Task: estimate the r²SCAN+rVV10 result for ScPdSb(110) covered by SiGe(110).
Answer: work of separation W_sep 1.89 J m-2, closest atomic contact across the interface 2.45 angstrom and dipole-induced potential shift at the interface 0.99 eV

Task: estimate the r²SCAN+rVV10 result for P-6m2 MoP(10-11) on Pnma GdGaO3(100) (remark: this method failed a lab check: work of separation).
Answer: work of separation W_sep 1.55 J m-2